Simulation summary

BEEF-vdW predicts that Sc3HfCo4 in Pmmm (-1.5% biaxial strain in the (001) plane) has a net magnetic moment of 0.2 μB per atom.
r²SCAN predicts that DyP5 in P2_1/m has an electronic permittivity of 11.6, an ionic permittivity of 1.96, a refractive index of 3.40, a birefringence of 0.187, a reflectance below the gap of 0.297 and an electronic polarisability of 22.7 Å³ per formula unit.
AMSET without the carriers' screening of phonons (r²SCAN's bands fitted to HSE06's, with spin-orbit coupling) predicts that Te4S in C2 (temperature: 300, bands: hse06, carriers: electrons, doping: 19) has a mobility of electrons at 300 K by AMSET of 135 cm²/(V s), a mobility of electrons at 300 K by AMSET along the second-best axis of 136 cm²/(V s), a share of polar phonons in the pure crystal's scattering of electrons at 300 K of 72 %, a rate at which polar phonons scatter electrons in the pure crystal at 300 K of 22.0 per ps, a mobility with 10¹⁹ electrons per cm³ at 300 K by AMSET of 98 cm²/(V s) and a conductivity with 10¹⁹ electrons per cm³ at 300 K by AMSET of 156 S/cm.
HSE06 gives C incorporated on the N sublattice neighboring Mn incorporated on the Ga sublattice in hexagonal GaN a transition level above valence band (+1/0) of 1.22 eV, a transition level below conduction band (+1/0) of 1.98 eV, a transition level above valence band (0/-1) of 1.65 eV, a transition level below conduction band (0/-1) of 1.55 eV, a transition level above valence band (-1/-2) of 3.05 eV and a transition level below conduction band (-1/-2) of 0.15 eV.